DFT results

crystal  space group  case  method  remark  net spin moment [Bohr magnetons per atom]
Ba2ZnNpS5  Cmc2_1  -  r2SCAN+rVV10  -  0.00
Ti4CoIr  C2/m  -  DFT-r2SCAN  -  0.13
Nb4W2CoCu  R-3m  -  DFT-PBEsol  -  0.13
CaLa3Zn2  P4/mmm  -  DFT-r2SCAN  -  0.04
Nb3CoAl3Ga2  P-62m  on the lattice of Nb3CoAl3Si2  DFT-HSE06  -  0.24
Ni2Cu4Al  R3m  -2.4% biaxial strain in the (0001) plane, other dimensions held  HSE03  -  0.16
WFeIr6  P4/mmm  -  HISS  -  0.00
Ba2CuUO6  I4/m  -  DFT-HSE06  the magnetic order is undecided  0.00